Simulation summary

When CaGa2Ge2O8 in P21/c is calculated with DFT (r2SCAN), the electron DOS mass is 0.41 m_e, the electron effective mass in the lightest direction is 0.41 m_e, the electron effective mass in the heaviest direction is 0.42 m_e, the CB to CB+1 separation ΔE at the CBM k-point is 2.12 eV, the m*_DOS,h is 5.66 m_e and the smallest principal effective mass of holes is 3.49 m_e.
When Cd2SiO4 in Fddd is calculated with r2SCAN+rVV10, the V/N is 12.4 Å³ per atom.